Calculated properties

rhombohedral O9Sc4Sr3 (R3) was studied in HSE06, where its volume equals 14 Å³/atom. Within HSE06, monoclinic AgAuNi2Sn4 (P2/m) is found to have a volume of 20 Å³/atom. monoclinic CInZr2 (Cm) was studied in optPBE-vdW, where its volume equals 19 Å³/atom. Within GFN1-xTB (tight binding), monoclinic SSeW (Pm) (uniaxial [001] strain of +2.25%) (remark: doubtful: it relaxed to a cell whose proportions differ from the given one's by over 8%) is found to have a volume of 18 Å³/atom. tetragonal Au2CuMg (P4/mmm) was studied in r2SCAN, where its volume equals 16 Å³/atom. orthorhombic CuTa9 (Cmmm) (at p = 4.5 GPa) was studied in PBEsol, where its volume equals 17 Å³/atom. triclinic MnO7P2Zn (P-1) was studied in r²SCAN+U, where its volume equals 12 Å³/atom. Within r2SCAN, monoclinic Li2PaS4Zr (P2/m) is found to have a volume of 19 Å³/atom.